First-principles data

formula; space group; functional; result
Ba3V2O8; R-3m; r²SCAN+D3; "cell volume V (hexagonal axes, 39 atoms) 611.9 Å³; volume per atom 15.69 Å³"
In4PAs2Sb; Amm2; PBE; "volume of the conventional unit cell 487.7 Å³; number of formula units Z 2"
ZnAu2Br4; Ima2; r²SCAN+rVV10; "cell volume V 802.5 Å³; number of atoms in the cell 28"
Au7Zn2; P-31m; HSE06; "cell volume 153.0 Å³; number of atoms in the cell 9; volume per atom 17.00 Å³"